First-principles data

With r²SCAN+D3(BJ), we obtain for Cu2SiO3 (Cmc21) a softest optical mode frequency at q = 0 (negative if unstable) of 23.41 cm^-1.